YIO4 [Pc] by hybrid DFT (HSE06) → unit cell volume 159.1 Å³, number of atoms in the cell 12
Ga1 Li1 S4 Zn2 [I-42m] by r2SCAN0 → unit cell volume (16 atoms) 313.7 Å³, volume per atom 19.60 Å³
Al1 Ga2 In1 Sb4 [Pm] by PET-MAD-S 1.6 (machine-learned potential) → unit cell volume 244.7 Å³, number of atoms in the cell 8
H3 Se1 Zr2 [P-3m1] by DFT-PBEsol → unit cell volume 150.8 Å³, number of atoms in the cell 12
hafnium germanate (HfGeO4) [Pmmn] by MACE-MPA-0 (machine-learned potential) (remark: doubtful: it relaxed to a cell whose proportions differ from the given one's by over 8%) → unit cell volume (12 atoms) 134.8 Å³, volume per atom 11.23 Å³
NiWO4 [P2/c] by PET-OMat-S (machine-learned potential) → unit cell volume (Z = 2) 134.6 Å³
CsZn4P2As [P4/mmm] by r2SCAN+D3(BJ) → unit cell volume (Z = 1) 172.4 Å³
PbMgO2 [P4mm] by rev-vdW-DF2 → unit cell volume 70.03 Å³, number of atoms in the cell 4, volume per atom 17.51 Å³
KHCO3 [P-1] by DFT (r2SCAN) → unit cell volume 150.2 Å³, number of formula units Z 2, volume per atom 12.52 Å³
Pb1 Pd3 S4 [Pmmm] by DFT-PBEsol → unit cell volume (Z = 1) 169.6 Å³, volume per atom 21.20 Å³
Al3 Rh2 [P-3m1] by DFT-PBEsol → unit cell volume 75.93 Å³, number of formula units Z 1
Co5 Ge1 [Cmmm] by DFT (r2SCAN) → unit cell volume 136.0 Å³, number of formula units Z 2, volume per atom 11.33 Å³
InNbO4 [C2/m] by PET-OMAD-S (machine-learned potential) → unit cell volume 342.8 Å³, number of atoms in the cell 24
2H-tin(IV) sulfide [P-3m1] by HSEsol → unit cell volume (Z = 1) 71.10 Å³
Co1 Ni1 Pt2 [Pmmm] by MACE-MPA-0 (machine-learned potential) → unit cell volume (Z = 1) 54.06 Å³
Hf1 S6 Ti1 W1 [P312] by OFR2 (remark: doubtful) → unit cell volume 172.4 Å³, number of formula units Z 1, volume per atom 19.16 Å³